{"compound": "InTa0.5Nb0.5O4", "space_group": "P2/c", "system": "chemically disordered alloy", "method": "hybrid DFT (HSE06)", "energy gap E_g from the VBM to the CB valley at k ≈ (0.23, 0, −0.4) [eV]": 5.06, "gap from the valence-band maximum to the conduction-band edge at zone-boundary k = (0, 0.5, 0) [eV]": 5.07, "energy gap E_g from the VBM to the CB valley at k ≈ (0.04, 0.5, −0.13) [eV]": 5.10, "energy gap E_g from the VBM to the CB valley at k ≈ (0.27, 0.5, −0.36) [eV]": 5.21}